Bi<sub>4</sub>Se<sub>3</sub>(0001)/tetragonal GeO<sub>2</sub>(100) interface by r2SCAN+rVV10 with HSE06 band edges (remark: this method failed a lab check: a barrier's change between two metals on one substrate) -> E<sub>c</sub> − E<sub>F</sub> at the interface -0.109 eV, E<sub>F</sub> − E<sub>v</sub> at the interface 3.86 eV